First-principles data

Q: What does r2SCAN give for LiScSeS (space group R3m)?
A: The volume of the unit cell (hexagonal axes, 12 atoms) is 255.1 Å³.

Q: What does PBE+D3(BJ) give for AsPTe₃ (space group C2/m)?
A: The unit-cell volume is 520.5 Å³ and the number of atoms in the cell is 20.